Calculated properties

According to GGA-PBE, SiSn in Pmma has a unit cell volume of 110.5 Å³, a number of formula units Z of 2 and a volume per atom of 27.62 Å³.
According to GGA-PBE, Cu2Pt3 in P-3m1 has a unit cell volume of 76.68 Å³ and a number of atoms in the cell of 5.
According to optB88-vdW, hexagonal trisodium bismuthide in P6$_3$/mmc has a unit cell volume (Z = 2) of 248.0 Å³.
At the PET-OMAD-S+D3(BJ) (machine-learned potential) level, Ba2Ca4SeTe5 in C2/m shows a unit cell volume (24 atoms) of 770.1 Å³ and a volume per atom of 32.09 Å³.
At the MACE-MPA-0 (machine-learned potential) level, Y2HfTiN2O4 in C2 shows a unit cell volume (20 atoms) of 252.0 Å³.
At the HSE06+D3 level, PdO$_2$ (palladium(IV) oxide) in P$\bar{3}$m1 shows a unit cell volume (Z = 1) of 34.37 Å³ and a volume per atom of 11.46 Å³.
At the r2SCAN meta-GGA level, Cu$_2$ZnIn$_2$Se$_5$ in Cm shows a unit cell volume (Z = 2) of 484.4 Å³ and a volume per atom of 24.22 Å³.
At the GGA-PBE level, ordered InAs$_{0.5}$P$_{0.5}$ in P$\bar{4}$m2 shows a unit cell volume (4 atoms) of 113.1 Å³.
According to BLYP, Ga$_3$Al$_3$P$_4$As$_2$ in Pmm2 has a unit cell volume of 277.3 Å³ and a number of formula units Z of 1.
At the GGA-PBEsol level, Ga3AlAs4 in Pm shows a unit cell volume of 181.6 Å³, a number of formula units Z of 1 and a volume per atom of 22.69 Å³.
According to GGA-PBEsol, YScIn2N4 in P2/m has a unit cell volume of 101.2 Å³, a number of atoms in the cell of 8 and a volume per atom of 12.65 Å³.
At the r2SCAN meta-GGA level, Ti$_4$Mo$_2$Si$_3$C$_3$ in C2/c shows a unit cell volume (Z = 4) of 611.0 Å³ and a volume per atom of 12.73 Å³.
At the SevenNet-l3i5 (machine-learned potential) level, Ti$_2$SiGeO$_8$ in Immm shows a unit cell volume of 234.8 Å³ and a number of formula units Z of 2.
At the r2SCAN meta-GGA level, Co$_2$NiGa in P4/mmm shows a unit cell volume of 45.53 Å³ and a number of atoms in the cell of 4.
At the r2SCAN meta-GGA level, KNaF$_2$ in R$\bar{3}$m shows a unit cell volume (hexagonal axes) of 182.9 Å³, a number of formula units Z of 3 and a volume per atom of 15.24 Å³.
At the EAM (force field) level, MoCoNiCu in I-4m2 shows a unit cell volume (8 atoms) of 98.39 Å³.